With r2SCAN shifted to the HSE06 gap, we obtain for zinc-blende BeSe (F-43m) an energy at which direct absorption first reaches 10 per micrometre of 5.66 eV, an α_dir(589 nm) of 0.00 per μm and an ideal PCE at 0.5 μm absorber thickness (direct transitions only) of 0.0 %.
With r2SCAN shifted to the HSE06 gap, we obtain for LiAgPuO4 (Imma) an energy at which direct absorption first reaches 10 per micrometre of 1.92 eV and an ideal PCE at 0.5 μm absorber thickness (direct transitions only) of 25.7 %.
Calculations on LiLuIn2F6 (Fm-3m) with r2SCAN shifted to the HSE06 gap yield an energy at which direct absorption first reaches 10 per micrometre of 4.29 eV, an α_dir(589 nm) of 0.00 per μm and an ideal PCE at 0.5 μm absorber thickness (direct transitions only) of 0.0 %.
With r2SCAN shifted to the HSE06 gap+SOC, we obtain for RaAt2 (Fm-3m) an energy at which direct absorption first reaches 10 per micrometre of 3.65 eV, an α_dir(589 nm) of 0.00 per μm and an ideal PCE at 0.5 μm absorber thickness (direct transitions only) of 5.6 %.
Calculations on Ba2LaNbO6 (Pn-3) with r2SCAN shifted to the HSE06 gap yield an energy at which direct absorption first reaches 10 per micrometre of 5.42 eV, an α_dir(589 nm) of 0.00 per μm and an ideal PCE at 0.5 μm absorber thickness (direct transitions only) of 0.0 %.
With r2SCAN+rVV10 shifted to the HSE06 gap, we obtain for C14H16O3 (P2_1/m, #11) an energy at which direct absorption first reaches 10 per micrometre of 3.14 eV and an α_dir(589 nm) of 0.00 per μm.
Calculations on antifluorite Li2S (Fm-3m, #225) with r2SCAN shifted to the HSE06 gap yield an energy at which direct absorption first reaches 10 per micrometre of 5.71 eV, an α_dir(589 nm) of 0.00 per μm and an ideal PCE at 0.5 μm absorber thickness (direct transitions only) of 0.0 %.
Calculations on NaAgCuF5 (C2/c, #15) with r2SCAN shifted to the HSE06 gap yield an energy at which direct absorption first reaches 10 per micrometre of 1.07 eV and an ideal PCE at 0.5 μm absorber thickness (direct transitions only) of 30.5 %.
Calculations on Ag2Be2F7 (C2/m, #12) with r2SCAN shifted to the HSE06 gap yield an energy at which direct absorption first reaches 10 per micrometre of 0.74 eV and an ideal PCE at 0.5 μm absorber thickness (direct transitions only) of 20.4 %.
Calculations on Sr2YTaO6 (Fm-3m) with r2SCAN shifted to the HSE06 gap yield an energy at which direct absorption first reaches 10 per micrometre of 5.70 eV, an α_dir(589 nm) of 0.00 per μm and an ideal PCE at 0.5 μm absorber thickness (direct transitions only) of 0.0 %.